{"formula": "Hf1 La1 P2", "sg": "No. 166", "xc": "r²SCAN", "density of states at the Fermi level with spin-orbit coupling [per eV per atom]": 0.37, "cohesive energy per atom with spin-orbit coupling (SOC) [eV atom⁻¹]": 5.76}